Calculated properties

With r2SCAN, we obtain for Sr5Si3 (space group I4/mcm) a PDOS(E_F) of strontium 4d orbitals per eV per atom of Sr of 0.23 and a PDOS(E_F) of silicon 3p orbitals per eV per atom of Si of 0.29. Calculations on NdNiSi3 (space group Cmmm) with r2SCAN yield a shear modulus μ of 90.1 GPa and a Young's modulus E of 217 GPa. With HSE06, we obtain for Pd3Pt5Se8 (space group P2/m) a net magnetic moment μ of 0.00 μB/atom. Calculations on YGaSi (space group Imma) with r2SCAN (remark: metallic, and in good metals electrons carry most of the heat) yield a B/G ratio of 1.49, a compressional wave velocity of 5.70 km s⁻¹, a transverse sound velocity of 3.39 km s⁻¹, a Debye sound velocity v_D of 3.75 km s⁻¹, a Debye temperature T_D of 413 K and a κ_L,min of 0.95 W/(m K). Calculations on LaScMoO6 (space group P312) with r2SCAN yield a Sc quadrupolar coupling constant C_Q (absolute value) of 5.77 MHz, a highest Sc NQR frequency of 1.24 MHz, a molybdenum electric field gradient (V_zz) of 0.52 ×10²¹ V/m², an EFG asymmetry parameter η at the Mo site of 0.00, a Mo quadrupolar coupling constant C_Q (absolute value) of 0.275 MHz and a highest Mo NQR frequency of 0.082 MHz. With r2SCAN+rVV10, we obtain for orthorhombic Pd2B(010) on top of cubic RbHgF3(110) a minimum interfacial distance of 1.39 Å and an interface dipole of -0.78 eV. Calculations on YRh2Ga2 (space group I4/mmm) with r2SCAN yield an Im ε_inter at ħω = 0.5 eV of 42, an Im ε_inter at ħω = 0.75 eV of 25, an Im ε_inter at ħω = 1 eV of 21, an Im ε_inter at ħω = 1.25 eV of 22, an Im ε_inter at ħω = 1.5 eV of 20 and an Im ε_inter at ħω = 2 eV of 18. Calculations on Cs2BeSnTe4 (space group C2/c) with r2SCAN yield a D_calc of 4.67 g/cm^3, an energy relative to the most stable decomposition products of 9 meV atom⁻¹ and a cohesive energy of 2.96 eV atom⁻¹. Calculations on an interstitial H atom in CdGaAsS (space group R3m) (at the defect's most favorable μ limit) with r2SCAN with HSE06 band edges yield a defect formation energy E^f for a mid-gap Fermi level of 1.49 eV. Calculations on TlHoSe2 (space group R-3m) with r2SCAN+rVV10 yield a lattice vibrational free energy at 50 K of 17 meV atom⁻¹, a lattice vibrational free energy at 100 K of 9 meV atom⁻¹, a lattice vibrational free energy at 200 K of -22 meV atom⁻¹, a lattice vibrational free energy at 298 K of -65 meV atom⁻¹, a lattice vibrational free energy at 600 K of -240 meV atom⁻¹ and a lattice vibrational free energy at 1000 K of -532 meV atom⁻¹. Calculations on C9H7I2Mo (space group P-1) with r2SCAN+rVV10 yield a m_e* of 2.90 m_0. With r2SCAN, we obtain for Mn3Pd3Au2 (space group Cmmm) (remark: the magnetic order is undecided) a largest local moment of 4.24 μB, a μ_0M_s of 0.47 T, a magnitude of the spin polarization at the Fermi level of 35 % and a magnetic energy difference ΔE = E_other − E_FM (lowest-energy other order) of -104 meV per magnetic atom. Calculations on beta-Tl2UO2(TeO3)2 with r2SCAN+rVV10 yield a mean Bader basin volume V_Bader of Tl of 27.5 Å3, a mean Bader basin volume V_Bader of U of 14.6 Å3, a mean Bader basin volume V_Bader of Te of 18.9 Å3 and a mean Bader basin volume V_Bader of O of 15.2 Å3. With r2SCAN + SOC, we obtain for BaMgGe (space group P4/nmm) (remark: The undoped crystal's own electrons and holes change the coefficient by 10 μV/K or more up to 10²⁰ per cm³ at 300 K, up to 10²⁰ at 600 K and up to 10²¹ at 900 K, and the second set's often at heavier doping and lower temperature too. Those values hang on the overlap, and on giving electrons and holes the same relaxation time. r2SCAN can close a real gap. HSE06 gives these bands no gap) an a-axis electrical conductivity per relaxation time σ/τ of the undoped material at 300 K of 32 ×10¹⁸ per Ω m s, an a-axis electrical conductivity per relaxation time σ/τ of the undoped material at 600 K of 34 ×10¹⁸ per Ω m s, an a-axis electrical conductivity per relaxation time σ/τ of the undoped material at 900 K of 36 ×10¹⁸ per Ω m s, an intrinsic σ/τ along c at 300 K of 11 ×10¹⁸ per Ω m s, an intrinsic σ/τ along c at 600 K of 11 ×10¹⁸ per Ω m s and an intrinsic σ/τ along c at 900 K of 11 ×10¹⁸ per Ω m s. With r2SCAN, we obtain for BaSrZnF6 (space group P-31c) an E_above_hull of 111 meV atom⁻¹, a cohesive energy of 4.75 eV atom⁻¹ and a D_calc of 4.16 g/cm^3. Calculations on cobalt in ruthenium at 700 K with r2SCAN yield a GB segregation free energy of -0.303 eV, an E_seg at the most stable site of -0.580 eV and a volume change per solute atom of -2.318 Å3.